DFT results

Compound	Symmetry	Case	Method	Result
cubic perovskite BaNbO3	Pm-3m	-	r2SCAN+rVV10	ΔH_f -3.19 eV per atom
La4BiAs2Se	#10	-	r2SCAN+rVV10	occupied Bi 6p band centre relative to E_F -2.08 eV; 4s orbital population per As atom (occupied states) 1.5; occupied As 4s band centre relative to E_F -10.44 eV; 4p orbital population per As atom (occupied states) 3.8; occupied As 4p band centre relative to E_F -2.52 eV; 4p orbital population per Se atom (occupied states) 4.6
Ga3AlBAs5	#44	substitutional Sn impurity at the Al site (SnAl), 1/5 substitution	r2SCAN meta-GGA	energy of substitution 1.90 eV
YSc3Se6	P21/m	-	r2SCAN meta-GGA	ratio of bulk modulus to shear modulus 1.89; longitudinal wave speed c_L 4.58 km/s; transverse sound velocity 2.55 km/s; Debye-averaged speed of sound 2.84 km/s; θ_D 294 K; minimum lattice contribution to the thermal conductivity 0.65 W/(m K)